When RhPdZnAl [P4mm, no. 99] (on the lattice of RhPdZnGa) is calculated with r2SCAN, the resistivity from phonons at 300 K (in the basal plane) is 6.682 μΩ cm, the resistivity from phonons at 300 K (along c) is 9.229 μΩ cm, the electron-phonon coupling constant λ is 0.191 and the electrons' mean free path at 300 K is 24.24 nm.